{"formula": "Co2 Ni1", "sg": "P-3m1", "xc": "r2SCAN", "unit-cell volume [Å³]": 31.86, "number of atoms in the cell": 3, "volume per atom [Å³]": 10.62}
{"formula": "C1 Cu1 N1 S1", "sg": "P63mc", "xc": "PBE", "unit cell volume [Å³]": 141.3, "number of atoms in the cell": 8}
{"formula": "TiSiC2", "sg": "P-4m2", "xc": "PBEsol", "unit-cell volume (4 atoms) [Å³]": 46.50}
{"formula": "Cl5 In2 Pr1", "sg": "Pnma", "xc": "r2SCAN+rVV10", "unit-cell volume [Å³]": 886.4, "number of atoms in the cell": 32, "volume per atom [Å³]": 27.70}